Calculated properties

P-3m1 MgBe2N2(10-11) on P212121 BaSiO3(001) / r²SCAN+rVV10 with HSE06 band edges / valence offset (film less substrate): 3.07 eV / conduction offset (film less substrate): 2.04 eV
spinel MgSc<sub>2</sub>S<sub>4</sub> (110)/cubic SrTiO<sub>3</sub> (110) junction, coincidence cell 2 / r²SCAN+rVV10 with HSE06 band edges / valence offset (film less substrate): 0.643 eV / conduction offset (film less substrate): -0.0841 eV
ilmenite-type CaSnO<sub>3</sub> (0001)/TiO<sub>2</sub> (101) (P4<sub>2</sub>/mnm) junction / r²SCAN+rVV10 with HSE06 band edges / valence offset (film less substrate): 1.72 eV / conduction offset (film less substrate): 3.15 eV
I4/mmm Ca4Sb2O(001) on Pnnm CaCl2(010) / r²SCAN+rVV10 with HSE06 band edges / valence offset (film less substrate): 4.09 eV / conduction offset (film less substrate): -1.59 eV
rhombohedral KTbS<sub>2</sub> (0001)/tetragonal BaWO<sub>4</sub> (101) junction / r²SCAN+rVV10 with HSE06 band edges (remark: 4f levels left out) / valence offset (film less substrate): 2.39 eV / conduction offset (film less substrate): -0.69 eV
cubic NaBr (100)/cubic SrTiO<sub>3</sub> (100) junction / r²SCAN+rVV10 with HSE06 band edges / valence offset (film less substrate): 1.18 eV / conduction offset (film less substrate): 3.18 eV
rhombohedral MnTiO<sub>3</sub> (0001)/rhombohedral CaCO<sub>3</sub> (0001) junction / r²SCAN+rVV10 with HSE06 band edges / valence offset (film less substrate): 3.37 eV / conduction offset (film less substrate): -0.410 eV
tetragonal Sr<sub>2</sub>TiO<sub>4</sub> (001)/hexagonal WSe<sub>2</sub> (0001) junction / r²SCAN+rVV10 with HSE06 band edges / valence offset (film less substrate): -0.26 eV / conduction offset (film less substrate): 1.86 eV
monoclinic ZnV<sub>2</sub>O<sub>6</sub> (10-1)/monoclinic CaTiSiO<sub>5</sub> (100) junction / r²SCAN+rVV10 with HSE06 band edges / valence offset (film less substrate): 0.13 eV / conduction offset (film less substrate): -1.03 eV
cubic PbSe (110)/rhombohedral CaCN<sub>2</sub> (01-12) junction / r²SCAN+rVV10 with HSE06 band edges / valence offset (film less substrate): 1.25 eV
orthorhombic Tl<sub>2</sub>BeF<sub>4</sub> (100)/hexagonal WSe<sub>2</sub> (0001) junction / r²SCAN+rVV10 with HSE06 band edges / valence offset (film less substrate): -1.96 eV / conduction offset (film less substrate): 1.69 eV
orthorhombic InPO<sub>4</sub> (001)/hexagonal WSe<sub>2</sub> (0001) junction / r²SCAN+rVV10 with HSE06 band edges / valence offset (film less substrate): -0.774 eV / conduction offset (film less substrate): 2.34 eV